According to HSE06, H$_\text{i}$ diffusion in ordered crystalline IGZO (P2/m, #10) (q = +1) has a barrier to migration in the [0 1 0] direction of 0.39 eV.

At the HSE06 level, the selenium–vacancy pair moving on the silicon sublattice in 4H-silicon carbide (P6$_3$mc, #186) (q = -2) shows a migration energy for two-dimensional diffusion in the (0 0 1) plane of 5.34 eV and a highest saddle-point energy for solute jumps of 5.23 eV.